DFT results

Formula  Space group  Method  Remark  Magnetic moment per formula unit [μB]
Ta17Sb3Se4  Cmm2, no. 35  r2SCAN  -  0.00
Ta2MoSe6  Cm  r2SCAN+rVV10  -  0.00
FeB  Cmcm, no. 63  PBEsol  -  1.18
TiPtGa  P63/mmc  r2SCAN  -  0.00
Lu3RhPt2Sn3  P-62m  r2SCAN  -  0.00
YBiIrSe5  P2_1/m, no. 11  r2SCAN+rVV10  -  0.00
GeV3O9  Cc, no. 9  r2SCAN+U  the magnetic order is undecided  1.00
Na2CoMnO4  P2/m, no. 10  r2SCAN  -  0.00
KPrO2  R-3m, no. 166  MGGAC  other calculations of this phase find no net moment  2.00
SrCuSbS3  Pmn2_1, no. 31  r2SCAN+rVV10  -  0.00
Ta2MoO6  C2/m, no. 12  PBEsol  other calculations of this phase find no net moment  2.43
Li4O(O2)  Pnma, no. 62  r2SCAN  -  0.00
Ti3NiPt2Ga2Al  Amm2, no. 38  r2SCAN  -  0.00
TiTa3O8  P2/m, no. 10  rVV10  another spin order may be lower  0.73
ErAlO3  Pnma, no. 62  HSE06  4f moments left out  0.00
Rh3Ga7  Im-3m, no. 229  r2SCAN  -  0.00